interface between Pd3Co and amorphous ZrO2; r²SCAN (remark: a learned potential made the glass; this method failed a lab check: effective work function on HfO₂); effective work function of the metal on the dielectric 4.80 eV
Pd2Si on AlGaSb2(001); r²SCAN; areal energy density of the interface 0.51 J/m2